Calculated properties

| formula | space group | case | theory | remark | result |
|---|---|---|---|---|---|
| CoIr₂PdSi₂Ge₂ | P1 | 2 + 2 superlattice | r2SCAN | - | density of states within about 0.4 eV of the Fermi level 0.272 states/eV per atom |
| Hf₂Mn₃Ga | R3̄m | - | HSE12s | - | density of states within about 0.4 eV of the Fermi level 0.523 states/eV per atom |
| Sn₅Si₂Ge₇ | R3m | neutral Va_Ge center (site 2 of 7), 42-atom cell | rev-vdW-DF2 | doubtful: a label or description may not fit the structure that was computed | density of states within about 0.4 eV of the Fermi level 0.211 states/eV per atom |
| Y₁₀Ga₃As₃ | P6̄2m | Hf_Y center (8-fold site), 10% Hf | HSE06 | - | density of states within about 0.4 eV of the Fermi level 0.476 states/eV per atom |
| Ti₆C₃S₂ | C2/m | +2% biaxial strain in the (100) plane | r2SCAN | - | density of states within about 0.4 eV of the Fermi level 0.506 states/eV per atom; energy relative to the unstrained cell 9.203 meV/atom; mean in-plane stress, positive in tension 5.466 GPa |
| Ba₃Mg₄Zn₄ | I4̄2m | - | HSE12s | - | density of states within about 0.4 eV of the Fermi level 0.750 states/eV per atom |
| Ca2YSe3 | C2/m | - | HSEsol | - | density of states within about 0.4 eV of the Fermi level 0.259 states/eV per atom |
| Sc₂C | P3̄m1 | Ag_Sc center, 5.56% Ag | PBEsol | - | density of states within about 0.4 eV of the Fermi level 0.737 states/eV per atom |
| La₂Ir₃AgGa₄ | P4̄m2 | neutral Va_Ir center (5-fold site), 30-atom cell | HSE06 | - | density of states within about 0.4 eV of the Fermi level 0.543 states/eV per atom |
| Hf₃Pd₄Ge₂Si₂ | C2/m | - | r2SCAN+SOC | - | density of states within about 0.4 eV of the Fermi level 0.297 states/eV per atom |
| RhAuCu₄ | F4̄3m | - | PBEsol | - | density of states within about 0.4 eV of the Fermi level 0.465 states/eV per atom |
| ZrTi₆Sn₄ | R3̄m | -1% biaxial strain in the (0001) plane | LDA | - | density of states within about 0.4 eV of the Fermi level 1.062 states/eV per atom |
| V2CrMoPt8 | Fmmm | - | r2SCAN | not the ground state; doubtful | density of states within about 0.4 eV of the Fermi level 0.699 states/eV per atom; spin polarisation near the Fermi level 7.54 %; highest zone-centre vibration of the computed cell 237.1 cm⁻¹; largest spin moment on one atom 2.862 μB; energy of mixing from VMoPt4 and VCrPt4 in the Pmmm structure -1.664 meV/atom |
| WNi₂Ru₂ | C2/m | - | vdW-DF3-opt1 | - | density of states within about 0.4 eV of the Fermi level 1.092 states/eV per atom |
| CoAg2Cu3Sn6 | P3m1 | - | PBEsol | - | density of states within about 0.4 eV of the Fermi level 0.433 states/eV per atom |
| MgPtP | Pmc2₁ | B_P center (site 1 of 2), 1 in 8 | r2SCAN-L | - | density of states within about 0.4 eV of the Fermi level 0.225 states/eV per atom |
| double perovskite NaLaFeWO₆ | - | Zr_La center, 1 in 4 | PBEsol | - | density of states within about 0.4 eV of the Fermi level 0.271 states/eV per atom; spin polarisation near the Fermi level -99.51 %; net spin moment of the cell 15 μB; largest spin moment on one atom 3.363 μB |
| Ta₇V₆ | R3̄m | - | HSE06 | - | density of states within about 0.4 eV of the Fermi level 0.707 states/eV per atom |
| AuAg₂In | P3̄m1 | neutral In_Au center, 36-atom cell | r2SCAN-L | doubtful | density of states within about 0.4 eV of the Fermi level 0.321 states/eV per atom |
| Y₆ZnAg | I4/mmm | - | HSE06 | - | density of states within about 0.4 eV of the Fermi level 1.092 states/eV per atom; shear modulus (Hill average) 22.85 GPa; Young's modulus (Hill average) 58.52 GPa; highest zone-centre vibration of the computed cell 151.3 cm⁻¹; energy of mixing from Y3Zn and Y3Ag in the P4/mmm structure 5.657 meV/atom; Poisson's ratio (Hill average) 0.281 |
| LaIr₂In₉ | P6/mmm | - | r2SCAN | - | density of states within about 0.4 eV of the Fermi level 0.412 states/eV per atom |
| In3AlAsSb3 | P3m1 | Sn substituting for Al, 1 in 4 | r2SCAN+rVV10+SOC | - | density of states within about 0.4 eV of the Fermi level 0.090 states/eV per atom |
| Co₆Zn₃Al₂Ga | Cmmm | - | PBEsol | - | density of states within about 0.4 eV of the Fermi level 0.891 states/eV per atom; shear modulus (Hill average) 103.3 GPa; Young's modulus (Hill average) 262.8 GPa; Poisson's ratio (Hill average) 0.272; longitudinal speed of sound in a polycrystal 6.321 km/s; transverse speed of sound in a polycrystal 3.536 km/s |
| LaMn12 | I4/mmm | - | r2SCAN | doubtful | density of states within about 0.4 eV of the Fermi level 0.923 states/eV per atom; spin polarisation near the Fermi level -21.09 %; largest spin moment on one atom 3.800 μB |